Simulation summary

With r2SCAN+D4, we obtain for orthorhombic Li₃SbTe₃ (Pna2₁) a net magnetic moment per f.u. of 0.00 μB.

Calculations on orthorhombic ThFe₂SiC (Cmcm) with r2SCAN yield a total spin moment of 0.00 μB/formula unit.

With r2SCAN, we obtain for tetragonal AcNb₄O₆ (P4/mmm) a total magnetic moment of 0.00 μB per formula unit.

Calculations on CeReSi (P4/nmm) with PBE yield a magnetic moment of 0.00 μB per formula unit.

Calculations on cubic KWO₃ (Pm3̄m) with r2SCAN yield a total spin moment of 0.00 μB per formula unit.

Calculations on tetragonal NdSb₂O₄Cl (P4/mmm) with HSE06 (remark: another spin order may be lower) yield a total magnetic moment of 3.00 μB per formula unit.

Calculations on orthorhombic Ta₅V₇B₈ (Amm2) with r2SCAN yield a net magnetic moment of 0.00 μB per formula unit.

With r2SCAN+rVV10, we obtain for orthorhombic GeS (Cmcm) a total spin moment per formula unit of 0.00 μB.

With r2SCAN, we obtain for LuAlTeO6 (P312) a net magnetisation of 0.00 μB per formula unit.

Calculations on hexagonal W₂MoReS₈ (P6̄m2) with r2SCAN (remark: another spin order may be lower) yield a net magnetic moment of 0.86 μB/formula unit.

Calculations on tetragonal PbTiO₃ (P4₁22) with HSE06 yield a net moment of 0.00 μB/formula unit.

Calculations on tetragonal Ir₄Co₅ (I4/mmm) with PBEsol yield a net magnetic moment per f.u. of 5.74 μB.

With r2SCAN+rVV10, we obtain for trigonal TiIn₁₂N₂ (P3̄m1) a magnetic moment of 0.00 μB per formula unit.

With PBE+D3, we obtain for rhombohedral Ni₃TeO₆ (R3) (remark: D3 may have made this false) a total magnetic moment per formula unit of 2.0 μB.

Calculations on orthorhombic Mn₄AlSi₃ (Cmcm) with r2SCAN yield a total spin moment of 0.00 μB/formula unit.

Calculations on RuWN2 (R3m) with rev-vdW-DF2 yield a net moment per formula unit of 0.00 μB.

Calculations on cubic CrMn₂Ni (Fm3̄m) with LDA (remark: doubtful; another spin order may be lower) yield a net moment per formula unit of 3.71 μB.

With PBEsol, we obtain for corundum V2O3 (R-3c) (remark: other calculations of this phase find no net moment) a total magnetic moment of 2.18 μB per formula unit.

With r2SCAN, we obtain for orthorhombic Sc₂AgS (Cmcm) a total spin moment per formula unit of 0.00 μB.

With r2SCAN+rVV10, we obtain for hexagonal Ti₄PbC₃ (P6₃/mmc) a magnetic moment per formula unit of 0.00 μB.

Calculations on rhombohedral TlCrSe₂ (R3̄m) with r2SCAN yield a net moment of 3.01 μB/formula unit.

With MS2, we obtain for MnFe2Ni (Pmmm) (remark: another spin order may be lower) a magnetic moment of 8.97 μB/formula unit.

Calculations on La8Co4Au (C2/m) with r2SCAN yield a total spin moment of 0.00 μB per formula unit.

Calculations on rhombohedral Li₄SnS₃ (R3̄m) with r2SCAN yield a magnetic moment of 0.00 μB per formula unit.